First-principles data

| Compound | Symmetry | Functional | Lowest plasma frequency of any direction [eV] | Highest plasma frequency of any direction [eV] | Plasma frequency along a [eV] | Plasma frequency along b [eV] | Plasma frequency along c [eV] | Root-mean-square Fermi velocity [10⁵ m/s] |
|---|---|---|---|---|---|---|---|---|
| LaTiN2 | Pmmn | r2SCAN meta-GGA | 3.07 | 3.90 | 3.90 | 3.77 | 3.07 | 4.21 |